Calculated properties

| Compound | Space group | Case | Functional | Remark | Result |
|---|---|---|---|---|---|
| V2NiAl2B2 | Cmmm | -3% biaxial strain in the (001) plane, other dimensions held | DFT (PBEsol) | - | density of states within about 0.2 eV of the Fermi level 0.553 states/eV per atom; energy relative to the unstrained cell 30.11 meV/atom; mean in-plane stress, positive in tension -16.33 GPa |
| NbSb4 | C2/c | - | HISS | - | density of states within about 0.2 eV of the Fermi level 0.349 states/eV per atom |
| AlLaPt | C2/m | - | DFT (PBEsol) | - | density of states within about 0.2 eV of the Fermi level 0.561 states/eV per atom; shear modulus (Hill average) 34.60 GPa; Young's modulus (Hill average) 90.83 GPa; Poisson's ratio (Hill average) 0.313; longitudinal speed of sound in a polycrystal 3.788 km/s; transverse speed of sound in a polycrystal 1.977 km/s |
| TiRhSn | P63/mmc | - | PBEsol+SOC | - | density of states within about 0.2 eV of the Fermi level 0.692 states/eV per atom |
| ordered NaSi0.75Ge0.25 | Pmm2 | - | HSE06 hybrid DFT | - | density of states within about 0.2 eV of the Fermi level 0.190 states/eV per atom |
| CrFe3Te4 | P-43m | - | r2SCAN+SOC | - | density of states within about 0.2 eV of the Fermi level 0.442 states/eV per atom; largest spin moment on one atom 2.586 μB; largest orbital moment on one atom, in size 0.100 μB |
| Cu4HfZn | F-43m | -1.5% axial strain in the [110] direction | r2SCAN meta-GGA | - | density of states within about 0.2 eV of the Fermi level 0.170 states/eV per atom; energy relative to the unstrained cell 1.972 meV/atom; uniaxial stress, positive in tension -3.087 GPa |
| Hf2Ge | I4/mcm | -1.5% uniaxial strain along [110] | r2SCAN meta-GGA | doubtful | density of states within about 0.2 eV of the Fermi level 0.360 states/eV per atom |